Calculated properties

DFT (r2SCAN) predicts that cubic barium metastannate (#221) has a unit cell volume of 70.51 Å³ and a number of formula units Z of 1.